DFT results

When HgTaS<sub>2</sub> [P-6m2, no. 187] is calculated with DFT-PBE, the total magnetic moment per formula unit is 0.00 μB.